Q: What does r²SCAN give for orthorhombic Zr₃Ga₄ in Cmcm?
A: The ratio of absorption cross-section to particle volume for a small sphere suspended in water at wavelengths of 400 to 700 nm is 13 μm²/μm³ and the ratio of absorption cross-section to particle volume for a small sphere suspended in water at wavelengths of 700 to 1350 nm is 5.8 μm²/μm³.

Q: What does r²SCAN give for tetragonal Ca₃Ag₂Al in P4/mmm?
A: The ratio of absorption cross-section to particle volume for a small sphere suspended in water at wavelengths of 400 to 700 nm is 34 μm²/μm³ and the ratio of absorption cross-section to particle volume for a small sphere suspended in water at wavelengths of 700 to 1350 nm is 6.3 μm²/μm³.

Task: estimate the r²SCAN result for orthorhombic LaRhPt₄ in Cmmm.
Answer: ratio of absorption cross-section to particle volume for a small sphere suspended in water at wavelengths of 400 to 700 nm 13 μm²/μm³ and ratio of absorption cross-section to particle volume for a small sphere suspended in water at wavelengths of 700 to 1350 nm 3.7 μm²/μm³

Q: What does r²SCAN give for hexagonal BaZnGe in P-6m2?
A: The ratio of absorption cross-section to particle volume for a small sphere suspended in water at wavelengths of 400 to 700 nm is 13 μm²/μm³ and the ratio of absorption cross-section to particle volume for a small sphere suspended in water at wavelengths of 700 to 1350 nm is 4.1 μm²/μm³.